Formula; Space group; Theory; Result
Re2B3; #164; DFT (PBEsol); conventional cell volume (Z = 2) 95.40 Å³
TaNb5Ru2; I4/mmm; HISS; "unit cell volume 266.5 Å³; number of atoms in the cell 16"
Nb6Ni7; #166; DFT (PBEsol); "unit cell volume (hexagonal axes) 524.3 Å³; number of formula units Z 3"
Hf3TiSe8; #164; r²SCAN+D3(BJ); "conventional cell volume 291.5 Å³; number of atoms in the cell 12"
Co3Ag; #187; EAM (force field); "volume of the unit cell 51.14 Å³; number of formula units Z 1"
ScLiO2; #166; PET-OMat-S (machine-learned potential); "volume of the unit cell (hexagonal axes) 153.1 Å³; number of atoms in the cell 12"
Lu2H2ClI3; #156; HSE06+D3; "volume of the unit cell (Z = 1) 194.9 Å³; volume per atom 24.37 Å³"
Tl2CuAuO2; #22; r²SCAN+U; "cell volume 980.6 Å³; number of formula units Z 8"
WS3 (tungsten trisulfide); #130; revTPSS; "volume of the conventional unit cell 416.5 Å³; number of atoms in the cell 16"
Cu2SnO5; P2/c; r²SCAN+rVV10; volume of the unit cell (16 atoms) 193.8 Å³
La2PtH4O2; #64; DFT (r2SCAN); volume of the conventional unit cell (36 atoms) 448.9 Å³
Au2Al; #36; DFT (PBEsol); "cell volume V (12 atoms) 202.7 Å³; volume per atom 16.90 Å³"